Calculated properties

crystal, space group, system, method, remark, result, measured
KH2S4, "P1, #1", -, r2SCAN+rVV10, -, electron effective mass for density of states calculations 7.8 m0; conduction band effective density of states Nc at room temperature 5.4e+20 per cm³; energy of the next conduction band above the lowest one 0.09 eV; mh* 2.8 m0; hole density-of-states effective mass 3.7 m0; effective valence band density of states (300 K) 1.8e+20 per cm³, -
Ag2Ta4O11, "R-3c, #167", "vacancy on the O sublattice, 36f (0.03, 0.28, 0.53)", r2SCAN with HSE06 band edges, further charges may be stable, "E_ZPL (hole capture, initial charge 0) 2.58 eV; Franck–Condon shift for hole capture at charge 0 0.87 eV; avg. phonon energy (h⁺ capture at q = 0) 46 meV; classical nonradiative hole-trapping barrier (defect charge 0 before capture) 0.84 eV; Eem (radiative h⁺ capture, initial charge 0) 1.71 eV; emission FWHM at room temperature for hole capture in charge state 0 0.56 eV", -
wurtzite zinc monoxide, "P63mc, #186", +2.25% [11-20]/[1-100] shear strain, PBEsol, -, electron effective mass m* 0.14 m0, unstrained ZnO (P63mc): electron mass = 0.28 m_e (density-of-states)
tetragonal palladous oxide, -, 600 K, r2SCAN, -, cubic anharmonicity of the forces at classical thermal amplitudes as a percentage of the harmonic term 20; % of heat-carrying phonon scattering from 4ph processes 18; percentage contribution of tunneling to thermal conductivity 0.00, -
La3BiO4Cl4, Amm2, -, r2SCAN, -, number of 5d electrons per lanthanum atom in filled states 1.2; band center ε_5d − E_VBM of occupied La states -2.14 eV; number of 4f electrons per lanthanum atom in filled states 0.2; band center ε_4f − E_VBM of occupied La states -1.24 eV; number of 6s electrons per bismuth atom in filled states 1.8; band center ε_6s − E_VBM of occupied Bi states -7.71 eV, -
CaPtAs2O8, C2/m, -, r2SCAN, -, wavenumber of the lowest-lying optical phonon at the Brillouin zone centre (negative if imaginary) 52.90 cm^-1; direction-averaged optical dielectric constant 3.961; directionally averaged long-wavelength refractive index 1.990, -
Cs2Li2ZrTe4, "C222, #21", -, r2SCAN+rVV10, -, electric field gradient Vzz at Cs -2.67 ×10²¹ V/m²; EFG asymmetry (Cs) 0.71; modulus of the cesium nuclear quadrupole coupling e²Qq/h 0.221 MHz; maximum cesium nuclear quadrupole resonance (NQR) frequency 0.045 MHz; electric field gradient Vzz at Zr 0.69 ×10²¹ V/m²; EFG asymmetry (Zr) 0.15, -
NaNiIO6, "P312, #149", -, r2SCAN+U+rVV10, -, bulk elastic modulus 76 GPa, -
YMnNi2, "R-3m, #166", -, r2SCAN, -, "Drude plasma frequency 3.27 eV; rms Fermi velocity ⟨v_F²⟩^(1/2) 3.75 ×10⁵ m/s; product of electrical resistivity ρ and carrier mean free path λ 18.2 ×10⁻¹⁶ Ω m²; ωp,min 2.45 eV; maximum plasma frequency 3.60 eV; figure of merit ρλ along the optimal transport axis 15.0 ×10⁻¹⁶ Ω m²", -
C14H15NO3S, "P21, #4", -, r2SCAN+rVV10, -, effective hole mass parallel to b 3.3 m0, -
BiNbO4(100) on RbHoSe2(10-14), -, -, r2SCAN+rVV10, -, work of separation 0.82 J/m^2; shortest interfacial contact distance 2.23 Å; interface dipole 0.29 eV, -
Bi6WO12, R-3, -, r2SCAN+rVV10, -, energy above hull (E_hull) 16 meV atom⁻¹; cohesive energy 4.64 eV per atom; ρ 9.38 g/cm^3; formation enthalpy with spin-orbit coupling -1.447 eV per atom, -
MgMnHfS4, "Imma, #74", -, r2SCAN, -, AFM ordering temperature (TN) 40 K; mean-field estimate of the ordering temperature 55 K; Curie-Weiss temperature θCW -82 K; magnon bandwidth W 5.9 meV; fastest spin-wave speed 4.2 km s⁻¹; magnon velocity (minimum) 2.9 km s⁻¹, -
Mg2Ga2Tc2O9, "P-3c1, #165", -, r2SCAN, -, volume 10 A^3/atom, -
Mn3O2(BO3), "P2/m, #10", -, r2SCAN+U, -, maximum sphere-projected spin moment 4.21 μB, -
SrCuCrS3, "Cmcm, #63", -, r2SCAN, -, volume 19 A^3/atom, -
Cd2TeSe, "P-4m2, #115", "F-on-Te substitution, optimal growth conditions for forming the defect", r2SCAN+rVV10 with HSE06 band edges, -, energy of defect formation with the Fermi level at the gap centre 0.90 eV, -
filled β-manganese Mo3Co2N, -, dilute Fe impurity, r2SCAN, it replaces Co, dissolution energy at saturation 0.35 eV; solute relaxation volume 1.0 Å³ per solute atom; impurity moment μ_imp 2.9 μB, -
Cs2AgTlF6, "Fm-3m, #225", -, evGW@r2SCAN, -, computed VBM–CBM gap 4.0 eV, -
Pd2Pt2CoNi, "P4mm, #99", superlattice period 1 + 1, PET-OMat-S (machine-learned potential), -, θD from elastic constants 318.3 K, -
Er3Ni6Si2, Im-3m, "(110) surface, slab: large", RPBE, -, H adsorption energy (RPBE) -1.08 eV, -
Y8CSe3S4, "R-3m, #166", -, r2SCAN, -, bulk elastic modulus 91 GPa, -
CaPtAl, "Pnma, #62", -, r2SCAN, -, E_f -1.0 eV per atom, -
MgCo2Ti9I6, "Pmm2, #25", "wavelength: 555, thickness: 200", r2SCAN, -, b* value 2; chroma 5; solar-weighted absorptance of a planar surface 63 %; light transmittance τv of a layer of thickness 200 nm under daylight illumination 0.00 %; spectral width of the hyperbolic region 0.00 eV; polarised reflectance contrast ΔR at 555 nm 4 points, -
Sr3OS2, P-3m1, -, r2SCAN, -, energy above hull (E_hull) 103 meV atom⁻¹; cohesive energy 4.89 eV per atom; ρ 4.00 g/cm^3, -
ScInY2N4, "Cm, #8", -, HSE06, -, computed VBM–CBM gap 2.0 eV, -
Sr4RuO6, R-3c, at 300 K, r2SCAN, -, lattice contribution to the thermal conductivity 4.3 W m-1 K-1; lattice thermal conductivity without isotope scattering 4.3 W m-1 K-1; lattice contribution to the thermal conductivity with 100 nm grains 3.2 W m-1 K-1; lattice contribution to the thermal diffusivity 1.8 mm²/s; volumetric heat capacity at constant volume 2.37 MJ/(m³ K); anharmonic phonon linewidth as a percentage of phonon frequency (weighted by heat capacity) 2.1, -
Sr2BiSbO6, "C2/m, #12", -, r2SCAN, has imaginary modes, maximum imaginary frequency in the phonon spectrum (given as negative) -80 cm^-1; highest phonon frequency ω_max 692 cm^-1, -
Mo3Se3I, "R-3, #148", -, r2SCAN, -, electric field gradient Vzz at I 21.8 ×10²¹ V/m²; EFG asymmetry (I) 0.00; modulus of the iodine nuclear quadrupole coupling e²Qq/h 363 MHz; maximum iodine nuclear quadrupole resonance (NQR) frequency 109 MHz, -
YSc3Se6, "P21/m, #11", "F-on-Se substitution, atomic position 2e: 0.45, 0.25, 0.11", r2SCAN with HSE06 band edges, -, (+/0) CTL above the VBM 1.14 eV; (+/0) CTL below the CBM 0.03 eV, -
TlSr2LaS4, "P2/m, #10", -, r2SCAN+rVV10, -, E_f -2.0 eV per atom, -
C12H9ClN2O, "P-1, #2", -, r2SCAN+rVV10, -, energy above hull (E_hull) 257 meV atom⁻¹; cohesive energy 5.19 eV per atom; ρ 1.54 g/cm^3, -